Crystal, Space group, Method, Average interband dielectric loss factor ε″ over the 800–2500 nm band
La4Pt5Au2, P2/m, DFT (r2SCAN), 30